Computed values

orthorhombic chrome carbide (001) on chalcopyrite silver aluminum telluride (103) was studied in r2SCAN+rVV10, where its shortest nearest-neighbour distance across the interface equals 2.16 angstrom and its interface dipole potential step ΔV equals -0.375 eV.
The Sn_In defect in Ra2In2O5 [Ima2] (Wyckoff position 4a (0, 0, 0.5)) was studied in DD-RSH-CAM, where its (+1/0) thermodynamic transition level above the valence band edge equals 2.83 eV and its (+1/0) thermodynamic transition level below the conduction band edge equals 0.01 eV.
Ti2Cu3Al3 [Pmmm] was studied in r²SCAN, where its L* equals 73, its color coordinate a* equals 0.00, its CIELAB b* (+ yellow, − blue) equals 1 and its C*ab equals 1.
Sr2RuNbO6 [I4/m] (at 600 K) was studied in r²SCAN, where its grain-interior phonon thermal conductivity parallel to a at 100 nm grain size equals 2.1 W/(m K), its intragrain lattice thermal conductivity along b for a grain size of 100 nm equals 2.1 W/(m K) and its lattice thermal conductivity along the c axis within a single 100 nm grain equals 2.5 W/(m K).
Within r²SCAN, BaYSi4N7 [P63mc] is found to have a shear modulus μ of 117 GPa, a modulus of elasticity of 288 GPa, a Poisson's ratio of 0.24, a density ρ of 4.62 g/cm^3, a modulus of hydrostatic compression of 182 GPa and an elastic anisotropy index Aᵁ of 0.02. When it is measured, the density is 4.634 g/cm³ (powder, from X-ray cell).
Sc2Zn [Cmcm] was studied in r2SCAN+SOC, where its formation energy equals -0.28 eV/atom.
Within PET-OMat-S (machine-learned potential), Ta2WRh [Fm-3m] is found to have a lowest optical phonon frequency at Γ (imaginary shown as negative) of 143.8 cm⁻¹.
Sn2SeS [P21/m] (at 300 K) was studied in r2SCAN+rVV10, where its cubic force at classical thermal amplitudes (% of harmonic) equals 23, its four-phonon scattering as a percentage of all scattering of heat-carrying phonons equals 13 and its 100 × κC/(κP + κC) equals 5.